LaCoC2 [Amm2] | derived from VASP (r2SCAN) and from the RPA on formation and cohesion (on r2SCAN's orbitals) | absolute difference between the RPA and DFT formation energies 0.00 eV atom⁻¹